DFT results

Crystal & Space group & Case & Method & Remark & Result \\
\hline
RaLaAgTe3 & Cmcm & - & r²SCAN+rVV10 & - & E$_{hull}$ 0.0 meV per atom; E$_{coh}$ per atom 4.30 eV/atom; crystal density 6.73 g/cm3; formation energy E$_f$ calculated with spin–orbit coupling (SOC) -1.529 eV/atom \\
NH$_4$AsO$_2$ & P2$_1$/c & (10$\bar{1}$) slab, HAs-terminated, with HO$_2$ beneath & r²SCAN+rVV10 & - & calculated E$_{gap}$ at the surface 3.77 eV \\
KAg$_2$Br$_4$ & C2/c & - & DFT-HSE06 & - & calculated electronic band gap 0.57 eV \\
HoS(100) deposited on Se(10$\bar{1}$0) & - & - & r²SCAN+rVV10 & - & shortest nearest-neighbour distance across the interface 2.74 Å; interface dipole potential step ΔV -2.25 eV \\
crystalline Ta$_3$Ir/a-HfO$_2$ gate stack, interfacial oxygen 4.5 nm⁻² & - & - & DFT-r2SCAN & a learned potential made the glass; this method failed its lab check & Φ$_m$,eff 3.980 eV \\
corundum-type In$_2$S$_3$ & - & N$_\text{S}$, in the growth that favours it most & r²SCAN with HSE06 band edges & - & formation energy at the VBM for charge state +3 0.68 eV; formation energy at the VBM for charge state +2 1.46 eV; formation energy at the VBM for charge state -1 4.12 eV \\
HoMg(110) deposited on AlSb(110) & - & - & r²SCAN+rVV10 & - & shortest nearest-neighbour distance across the interface 2.79 Å; interface dipole potential step ΔV -0.54 eV \\
Y$_3$Mg$_3$Au$_2$Al & P$\bar{6}$2m & - & DFT-r2SCAN & metallic, and in good metals electrons carry most of the heat & B/G 2.85; longitudinal speed of sound 4.13 km s⁻¹; shear sound velocity 2.02 km s⁻¹; v$_m$ 2.27 km s⁻¹; Θ$_D$ 237 K; κ$_{ph}$,min 0.56 W/m·K \\
RbYGeS$_4$ & P2$_1$/m & - & r²SCAN+rVV10 shifted to the HSE06 gap & - & refractive index n (λ → ∞) 2.19; high-frequency dielectric constant 4.78; real part of the complex refractive index at 589 nm 2.27; optical anisotropy Δn in the long-wavelength limit 0.096; birefringence (λ = 589 nm) 0.118; Abbe number (ν$_d$) 18 \\
Hf & P6$_3$/mmc & (10$\bar{1}$0) slab, terminated by half a layer of Hf, with Hf beneath & DFT-r2SCAN & - & average surface stress (f$_{xx}$ + f$_{yy}$)/2 (positive in tension) 1.7 N/m \\
Nb$_5$MoSb$_2$ & P$\bar{4}$m2 & - & DFT-r2SCAN & - & electron occupation of the 5p subshell per antimony atom 3.3; occupied Sb 5p band centre relative to E$_F$ -4.57 eV \\
NdIr2Si2 & P4/nmm & - & DFT-r2SCAN & - & reflectivity (450 nm) 43 %; reflectivity (550 nm) 51 %; reflectivity (633 nm) 52 %; reflectivity (650 nm) 54 % \\
CrRu$_4$Ga$_3$ & I4/mmm & - & DFT-r2SCAN & - & unscreened Drude ħω_p 4.86 eV; minimum Drude plasma frequency over polarization directions 4.19 eV; lowest plasmon energy 19.88 eV; α$_s$ (opaque sample) 43 %; daylight transmittance of a 10 nm film 23 %; hyperbolic bandwidth 0.00 eV \\
Cd3(BO3)2 & Pnnm & at 600 K & DFT-r2SCAN & - & phonon frequency below which 50% of the heat is carried 47 cm⁻¹; phonon frequency below which 90% of the heat is carried 217 cm⁻¹ \\
Ti$_2$CoAl$_5$ & P4/mmm & - & LDA+SOC & - & near-Fermi-level density of states (DOS, window half-width ≈ 0.2 eV) 0.680 states/eV per atom; maximum local spin moment 0.358 μB; largest absolute orbital contribution to an atom's magnetic moment 0.027 μB \\
C-type Nd$_2$O$_3$ & - & at 600 K & DFT-r2SCAN & - & phonon frequency below which 50% of the heat is carried 44 cm⁻¹; phonon frequency below which 90% of the heat is carried 106 cm⁻¹ \\